Simulation summary

tetragonal NaInTe2 (I4/mcm, tetragonal) by derived from DFT (r²SCAN) -> band gap of the r2SCAN starting point for G0W0 1.04 eV